Calculated properties

Ce5Ti2O12 (space group C2/m) / Boltzmann equation in r2SCAN (remark: without scattering by electrons or spins; metallic, and in good metals electrons carry most of the heat; the lattice part leaves out scattering by electrons, so may be too high) / ratio of maximum to minimum directional lattice thermal conductivity at 300 K from the Boltzmann transport equation with the r2SCAN functional: 1.28 / 300 K lattice thermal conductivity (LTC) in the lowest-κ direction from r2SCAN Boltzmann transport calculations: 4.18 W m⁻¹ K⁻¹ / κl,avg at T = 300 K (r²SCAN): 4.75 W m⁻¹ K⁻¹
Hg2Sn2Sb3P (space group C2) / Boltzmann equation in r2SCAN+rVV10 (remark: without scattering by electrons; metallic, and in good metals electrons carry most of the heat; the lattice part leaves out scattering by electrons, so may be too high) / ratio of maximum to minimum directional lattice thermal conductivity at 300 K from the Boltzmann transport equation with the r2SCAN functional: 1.17 / 300 K lattice thermal conductivity (LTC) in the lowest-κ direction from r2SCAN Boltzmann transport calculations: 0.65 W m⁻¹ K⁻¹ / r²SCAN+rVV10 κl,avg at T = 300 K: 0.718 W m⁻¹ K⁻¹
hübnerite (MnWO4) / Boltzmann equation in r2SCAN+rVV10 (remark: without scattering by spins) / ratio of maximum to minimum directional lattice thermal conductivity at 300 K from the Boltzmann transport equation with the r2SCAN functional: 2.07 / 300 K lattice thermal conductivity (LTC) in the lowest-κ direction from r2SCAN Boltzmann transport calculations: 4.40 W m⁻¹ K⁻¹ / orientation-averaged phonon thermal conductivity at 300 K from r²SCAN Boltzmann transport calculations: 6.51 W m⁻¹ K⁻¹